First-principles data

1. InSn2Te3 (space group No. 164): r2SCAN+rVV10 formation energy from the elements -0.31 eV per atom
2. Ag2AuIn (space group No. 139): r2SCAN formation energy from the elements -0.12 eV per atom